F7SmSn (P21/c), at 600 K
functional: r²SCAN
ω at 50% κph accumulation (100 nm grains): 43 cm⁻¹
ω at 90% κph accumulation (100 nm grains): 174 cm⁻¹

orthorhombic As2Si, at 300 K
functional: r2SCAN+rVV10
ω at 50% κph accumulation (100 nm grains): 76 cm⁻¹
ω at 90% κph accumulation (100 nm grains): 139 cm⁻¹

Ba2GeSe2S2 (P21/m), at 300 K
functional: r2SCAN+rVV10
ω at 50% κph accumulation (100 nm grains): 38 cm⁻¹
ω at 90% κph accumulation (100 nm grains): 97 cm⁻¹

Mg3Se2Te (Cc), at 300 K
functional: r2SCAN+rVV10
ω at 50% κph accumulation (100 nm grains): 54 cm⁻¹
ω at 90% κph accumulation (100 nm grains): 107 cm⁻¹

CrF2MgO8P2V (P-1), at 600 K
functional: r2SCAN+U
ω at 50% κph accumulation (100 nm grains): 118 cm⁻¹
ω at 90% κph accumulation (100 nm grains): 383 cm⁻¹

O9P2V2 (Pbcn), at 300 K
functional: r2SCAN+U
ω at 50% κph accumulation (100 nm grains): 82 cm⁻¹
ω at 90% κph accumulation (100 nm grains): 269 cm⁻¹

AsAu3S3 (R3c), at 600 K
functional: r²SCAN
ω at 50% κph accumulation (100 nm grains): 35 cm⁻¹
ω at 90% κph accumulation (100 nm grains): 121 cm⁻¹

B-type AlO9P3 (P21/c), at 300 K
functional: r²SCAN
ω at 50% κph accumulation (100 nm grains): 100 cm⁻¹
ω at 90% κph accumulation (100 nm grains): 348 cm⁻¹

langasite-type Ba3Ga3O14Si2Ta, at 600 K
functional: r²SCAN
ω at 50% κph accumulation (100 nm grains): 48 cm⁻¹
ω at 90% κph accumulation (100 nm grains): 209 cm⁻¹

S3SnTi (Pnma), at 300 K
functional: r2SCAN+rVV10
ω at 50% κph accumulation (100 nm grains): 62 cm⁻¹
ω at 90% κph accumulation (100 nm grains): 170 cm⁻¹

FeMo2NaO8 (C2/c), at 300 K
functional: r2SCAN+U
ω at 50% κph accumulation (100 nm grains): 67 cm⁻¹
ω at 90% κph accumulation (100 nm grains): 331 cm⁻¹

FORh (Pmmn), at 600 K
functional: r2SCAN+rVV10
ω at 50% κph accumulation (100 nm grains): 139 cm⁻¹
ω at 90% κph accumulation (100 nm grains): 250 cm⁻¹